First-principles data

Q: What does PBEsol give for Pb2STe (space group R-3m)?
A: The cell volume (hexagonal axes) is 351.6 Å³ and the number of atoms in the cell is 12.

Task: estimate the PBE result for orthorhombic Os1 Se2 (space group Pnnm, #58).
Answer: cell volume 113.0 Å³, number of formula units Z 2 and volume per atom 18.84 Å³